r2SCAN predicts that LiRuO3 (P21/m) has a lattice constant a of 5.414 Å, a length of lattice vector b of 3.009 Å, a cell parameter along the c axis of 7.111 Å, a theoretical density of 4.503 g/cc, a nearest-neighbor distance averaged over all atoms of 1.878 Å and a conventional unit-cell parameter β of 96.58 degrees. r2SCAN+SOC gives Ba2GaAlTe5 (Cmc21) a valence-band spin splitting Δv of 0.00 meV, a conduction-band spin splitting of 18 meV and a spin-splitting strength α in the conduction band of 0.67 eV Å. r2SCAN+rVV10 predicts that a vertical BiOCl/ZrS3 heterostructure of monolayers has an interfacial binding energy (Eb) of 13.5 meV Å⁻², a vdW gap width of 3.35 Å and an interface dipole energy of -0.0183 eV. r2SCAN predicts that VCoAl2 (P4/mmm) has an abs(CQ) for Co of 39.1 MHz, a frequency of the uppermost Co NQR line of 8.37 MHz, a principal EFG component Vzz at the Al site of -0.77 ×10²¹ V/m², a η of the EFG at Al of 0.05, an abs(CQ) for Al of 2.74 MHz and a frequency of the uppermost Al NQR line of 0.820 MHz. r2SCAN+U predicts that ZnSnVF6 (P-31c) has an E above hull of 77 meV per atom, a theoretical density of 4.49 g/cc and a formation enthalpy with spin-orbit coupling of -2.609 eV atom⁻¹. r2SCAN gives VIr6Al5 (Immm) a DOS at EF of 0.16 per eV per atom. HSE06 predicts that LuBr3 (R-3) has a calculated band-gap energy of 5.2 eV. a dielectric-dependent hybrid+SOC predicts that NaTaO3/KTaO3 on SrTiO3(001) (remark: this method failed a lab check: barrier for electrons) has a conduction band step from NaTaO3 to KTaO3 of -0.478 eV. r2SCAN+rVV10 gives Ba3GdInS6 (R-3c) (600 K) a phonon thermal conductivity of 1.1 W/mK, a lattice thermal conductivity κl in the absence of isotopic disorder of 1.1 W/mK, a lattice thermal conductivity of a polycrystal with 100 nm grains of 0.87 W/mK, a lattice component of thermal diffusivity of 0.69 mm²/s, an isochoric heat capacity per unit volume of 1.53 MJ/(m³ K) and an anharmonic phonon linewidth as a percentage of phonon frequency (weighted by heat capacity) of 6.1. r2SCAN+rVV10 with HSE06 band edges predicts that As on Se's site in SiSe2 (P21/c) (site 4e at 0.49 0.19 0.73) has a ZPL (h⁺ capture at q = -1) of 1.64 eV, a Franck–Condon shift for hole capture at charge -1 of 0.27 eV, an average phonon energy for hole capture in charge state -1 of 48 meV, a classical barrier height Eb for nonradiative h⁺ capture at q = -1 of 1.70 eV, a PL peak position for radiative hole capture by the -1 charge state of 1.37 eV and a PL FWHM (300 K, hole capture, initial charge -1) of 0.32 eV. r2SCAN predicts that TiV6Mo5 (Cmmm) has a bulk modulus B of 211 GPa. HSE06 gives MgV2O6 (C2/m) a calculated smallest valence-to-conduction band separation at the same k-point of 4.35 eV and a calculated band gap with SOC of 4.21 eV. r2SCAN gives Cu9Zn2Si2 (I-43m) an E_f of 0.0 eV atom⁻¹. Experimentally, CuBr (F-43m) has a longitudinal speed of sound of 3.33 km/s (single crystal, low temperature, resonant Brillouin scattering) and a Debye temperature of 207 K (300 K). r2SCAN+rVV10 predicts that CuBr-IV has a B/G ratio of 2.27, a longitudinal sound velocity of 2.65 km s⁻¹, a transverse sound velocity of 1.40 km s⁻¹, a Debye sound velocity vD of 1.56 km s⁻¹, a ΘD of 168 K and a κph,min of 0.39 W/mK. r2SCAN gives Si2BAs (I-42d) a B/G ratio of 1.19, a longitudinal sound velocity of 8.14 km s⁻¹, a transverse sound velocity of 5.13 km s⁻¹, a Debye sound velocity vD of 5.65 km s⁻¹, a ΘD of 664 K and a κph,min of 1.6 W/mK. r2SCAN+D3(BJ)-ATM predicts that RbNa2TaSe4 (I-42m) has an E_f of -1.2 eV atom⁻¹.